Calculated properties

According to r2SCAN+rVV10, Cs₂ZnTe₂ (space group Ibam) has a magnetic moment per formula unit of 0.00 μB.
At the r2SCAN level, La₃Th₄N₇ (space group R3) shows a magnetic moment per formula unit of 0.00 μB.
At the rev-vdW-DF2 level, Zn₂SbNi₃O₈ (space group R-3m) (remark: not the ground state) shows a magnetic moment per formula unit of 5.00 μB.
At the PW91 level, L12 Pt₃Fe (space group Pm-3m) (remark: not the ground state) shows a magnetic moment per formula unit of 4.19 μB.
At the PBEsol level, Hf₂Bi (space group P6₃/mmc) shows a magnetic moment per formula unit of 0.00 μB.
At the r2SCAN level, Na₅Ge(PO₄)₃ (space group R32) shows a magnetic moment per formula unit of 0.00 μB.
According to r2SCAN+rVV10, Pd2Co3Pt2Ni (space group I-4m2) (remark: another spin order may be lower) has a magnetic moment per formula unit of 8.74 μB.
According to r2SCAN, titanium orthosilicate (space group F-43m) has a magnetic moment per formula unit of 0.00 μB.
At the r2SCAN level, ThFe₂B₂ (space group I4/mmm) shows a magnetic moment per formula unit of 0.00 μB.
At the r2SCAN+rVV10 level, Y₄Sb₃Te₃ (space group P4mm) shows a magnetic moment per formula unit of 0.00 μB.
According to revPBE, MnCoFeNi₅ (space group P4/mmm) (remark: another spin order may be lower) has a magnetic moment per formula unit of 10.52 μB.
According to r2SCAN, Co3In2O8 (space group C2/m) has a magnetic moment per formula unit of 1.00 μB.
According to r2SCAN, Ti₄BN₂ (space group P-1) has a magnetic moment per formula unit of 0.00 μB.
At the r2SCAN+rVV10 level, In₂WO₇ (space group P-1) shows a magnetic moment per formula unit of 0.00 μB.
At the r2SCAN level, Y₁₇Zr₂₀N₄₀ (space group R-3m) shows a magnetic moment per formula unit of 0.00 μB.
At the r2SCAN+rVV10 level, SiTeS₄ (space group P-1) shows a magnetic moment per formula unit of 0.00 μB.